Calculated properties

Compound & Symmetry & System & Functional & Remark & Result \\
\hline
orthorhombic intermetallic Fe$_{3}$Pd$_{5}$ & Cmmm, #65 & without spin polarization & LAK & - & density of states within about 0.4 eV of the Fermi level 1.792 states/eV per atom \\
hexagonal Hf$_{4}$SiC$_{3}$ & P6$_{3}$/mmc, #194 & - & LDA & doubtful & density of states within about 0.4 eV of the Fermi level 0.200 states/eV per atom \\
trigonal intermetallic CoAuCuSn$_{3}$ & P$\bar{3}$m1, #164 & - & PBEsol & - & density of states within about 0.4 eV of the Fermi level 0.508 states/eV per atom \\
trigonal Zr$_{3}$SSe$_{4}$Te & P3m1, #156 & neutral Se-on-Te antisite (Se$_\text{Te}$), simulation box of 36 atoms & GFN1-xTB (tight binding) & - & density of states within about 0.4 eV of the Fermi level 1.174 states/eV per atom \\
monoclinic intermetallic ScIrGa$_{2}$ & P2$_{1}$/m, #11 & Ta atom occupying a Sc lattice site (Ta$_\text{Sc}$), 1 out of 8 & r²SCAN+SOC & - & density of states within about 0.4 eV of the Fermi level 0.501 states/eV per atom \\
tetragonal intermetallic Co$_{2}$NiAg & I4/mmm, #139 & Ir atom occupying a Co lattice site (Ir$_\text{Co}$), 1 out of 18 & PBEsol & - & density of states within about 0.4 eV of the Fermi level 1.283 states/eV per atom; spin polarisation near the Fermi level -70.82 %; net spin moment of the cell 34.76 μB; largest spin moment on one atom 1.777 μB \\
NiCu8 & I4/mmm & - & r2SCAN & - & density of states within about 0.4 eV of the Fermi level 0.339 states/eV per atom \\
trigonal HfSeTe & P3m1, #156 & - & vdW-DF3-opt1 & - & density of states within about 0.4 eV of the Fermi level 0.252 states/eV per atom \\
monoclinic gold gallium antimonide Au$_{8}$Ga$_{2}$Sb & C2/m, #12 & - & WC & doubtful: the k-mesh, or the interpolation on it, may be too coarse & density of states within about 0.4 eV of the Fermi level 0.312 states/eV per atom \\
Zr4C2NO & Imma & - & PBEsol & - & density of states within about 0.4 eV of the Fermi level 0.271 states/eV per atom; energy relative to the Cmmm order -13.10 meV/atom \\
orthorhombic vanadium oxide V$_{4}$O$_{9}$ & Pnma, #62 & - & rev-vdW-DF2 & - & density of states within about 0.4 eV of the Fermi level 0.271 states/eV per atom; spin polarisation near the Fermi level 49.43 %; largest spin moment on one atom 1.072 μB \\
hexagonal zirconium ruthenium silicide Zr$_{2}$RuSi$_{3}$ & P6$_{3}$/mmc, #194 & - & LDA & - & density of states within about 0.4 eV of the Fermi level 0.574 states/eV per atom \\
orthorhombic intermetallic Pd$_{6}$AuCu$_{2}$Sn$_{3}$ & Pmmm, #47 & Ga atom occupying a Cu lattice site (Ga$_\text{Cu}$), Ga doping level: 12.5% & PBEsol & - & density of states within about 0.4 eV of the Fermi level 0.445 states/eV per atom \\
rhombohedral tantalum vanadium nitride Ta$_{17}$VN$_{18}$ & R3m, #160 & - & TPSS & - & density of states within about 0.4 eV of the Fermi level 0.059 states/eV per atom \\
tetragonal magnesium copper phosphide MgCu$_{4}$P$_{2}$ & P4$_{2}$/mnm, #136 & - & PBEsol & - & density of states within about 0.4 eV of the Fermi level 0.172 states/eV per atom; shear modulus (Hill average) 48.04 GPa; Young's modulus (Hill average) 127.7 GPa; elastic constant C11 195.2 GPa; elastic constant C12 78.57 GPa; elastic constant C13 97.22 GPa \\
NbVCu2Ge4 & P4mm & - & r²SCAN+rVV10+SOC & - & density of states within about 0.4 eV of the Fermi level 0.264 states/eV per atom \\
monoclinic In$_{3}$Sc$_{6}$PN$_{2}$ & C2/m, #12 & - & r2SCAN & - & density of states within about 0.4 eV of the Fermi level 0.405 states/eV per atom \\
tetragonal CuSrO$_{2}$ & - & Ga atom occupying a Cu lattice site (Ga$_\text{Cu}$), 1 out of 8 & r²SCAN-L & - & density of states within about 0.4 eV of the Fermi level 0.159 states/eV per atom \\
triclinic intermetallic Y$_{3}$NiAl$_{3}$ & P$\bar{1}$, #2 & - & TASK & - & density of states within about 0.4 eV of the Fermi level 0.668 states/eV per atom \\
ruthenium metal & - & - & PBEsol & - & density of states within about 0.4 eV of the Fermi level 0.797 states/eV per atom \\
monoclinic intermetallic CaMgSc$_{4}$In$_{6}$ & C2/m, #12 & - & r2SCAN & - & density of states within about 0.4 eV of the Fermi level 0.644 states/eV per atom; highest zone-centre vibration of the computed cell 243.6 cm⁻¹; energy of mixing from MgSc2In3 and CaSc2In3 in the Cmmm structure 15.74 meV/atom \\
orthorhombic intermetallic Sr$_{3}$Zn$_{11}$ & Immm, #71 & Ta atom occupying a Sr lattice site (Ta$_\text{Sr}$) (17-fold site), Ta doping level: 11.1% & r2SCAN & - & density of states within about 0.4 eV of the Fermi level 0.389 states/eV per atom \\
rhombohedral silver indium diselenide & R$\bar{3}$m, #166 & Zn atom occupying an Ag lattice site (Zn$_\text{Ag}$), 1 out of 7 & r2SCAN & - & density of states within about 0.4 eV of the Fermi level 0.171 states/eV per atom \\
Sr2AgGeSi2 & Fmmm & - & rMS-RPBEl & - & density of states within about 0.4 eV of the Fermi level 0.206 states/eV per atom \\
tetragonal uranium nickel phosphide UNi$_{2}$P$_{2}$ & I4/mmm, #139 & neutral Ni-on-P antisite (Ni$_\text{P}$), simulation box of 25 atoms & PBEsol & - & density of states within about 0.4 eV of the Fermi level 1.355 states/eV per atom; spin polarisation near the Fermi level 44.72 %; net spin moment of the cell 7.812 μB; largest spin moment on one atom 1.354 μB \\
orthorhombic ordered Ta$_{0.75}$Nb$_{0.25}$W & Pmmm, #47 & Sc atom occupying a Ta lattice site (Sc$_\text{Ta}$) (site 1 of 2), Sc doping level: 8.33% & r²SCAN+SOC & - & density of states within about 0.4 eV of the Fermi level 0.799 states/eV per atom \\
ScPtAg & P4/nmm & neutral Sc-on-Ag antisite, 24-atom cell & r²SCAN+SOC & - & density of states within about 0.4 eV of the Fermi level 0.530 states/eV per atom \\
orthorhombic intermetallic VAu$_{2}$ & Cmcm, #63 & -0.5% (001) biaxial strain & HSE06 & - & density of states within about 0.4 eV of the Fermi level 0.317 states/eV per atom; largest spin moment on one atom 2.400 μB \\